DFT results

formula  space group  case  method  remark  result
CoGaAl  P4_2/mmc, No. 131  -  DFT (PBEsol)  -  near-Fermi-level density of states (DOS, window half-width ≈ 0.2 eV) 0.506 states/eV per atom
D03 Cu3Al  -  +2% uniaxial strain along [001], other dimensions held  mBEEF  -  near-Fermi-level density of states (DOS, window half-width ≈ 0.2 eV) 0.257 states/eV per atom; Fermi velocity averaged over the Fermi surface 12.29 10⁵ m/s; strain energy E_s 0.782 meV atom⁻¹; uniaxial tensile stress (negative in compression) 2.611 GPa
TiSeTe  P-3m1, No. 164  on the lattice of HfSeTe  DFT-LDA  doubtful  near-Fermi-level density of states (DOS, window half-width ≈ 0.2 eV) 0.525 states/eV per atom
Fe2Pd2Ni3  C2/m, No. 12  +1.6% biaxial strain in the (001) plane  SOGGA  -  near-Fermi-level density of states (DOS, window half-width ≈ 0.2 eV) 0.992 states/eV per atom; spin polarisation of the electronic states near the Fermi level -70.81 %; maximum local spin moment 2.868 μ_B
Mg5PdIn2  I4/mmm, No. 139  -  DFT (PBEsol)  doubtful  near-Fermi-level density of states (DOS, window half-width ≈ 0.2 eV) 0.331 states/eV per atom
Ti4Si3O  Cmmm, No. 65  -  r2SCAN meta-GGA  -  near-Fermi-level density of states (DOS, window half-width ≈ 0.2 eV) 0.622 states/eV per atom
MgTiPtCu  F-43m, No. 216  -  r²SCAN+SOC  -  near-Fermi-level density of states (DOS, window half-width ≈ 0.2 eV) 0.724 states/eV per atom; Fermi velocity averaged over the Fermi surface 3.213 10⁵ m/s
CaAl3Au4  P4/mmm, No. 123  -  HSE06 hybrid DFT  -  near-Fermi-level density of states (DOS, window half-width ≈ 0.2 eV) 0.277 states/eV per atom
iron(III) selenide (Fe2Se3)  R-3, No. 148  on the lattice of Fe2S3  DFT-LDA  -  near-Fermi-level density of states (DOS, window half-width ≈ 0.2 eV) 0.842 states/eV per atom
TiAl2  Cmmm, No. 65  -  mBEEF  -  near-Fermi-level density of states (DOS, window half-width ≈ 0.2 eV) 0.400 states/eV per atom
In4GaN2Sb3  R3m, No. 160  -  HSE06 hybrid DFT  -  near-Fermi-level density of states (DOS, window half-width ≈ 0.2 eV) 0.122 states/eV per atom
Au2Cu(001) surface  I4/mmm, No. 139  17.2 Å film  HSEsol+SOC  doubtful  near-Fermi-level density of states (DOS, window half-width ≈ 0.2 eV) 0.251 states/eV per atom